DFT results

[spin-polarised G0W0@r2SCAN+U] delafossite copper(I) ferrite [R-3m, No. 166], start: r²SCAN+U: margin from the conduction edge up to the lowest empty d level by G0W0 from r2SCAN+U = 0.00 eV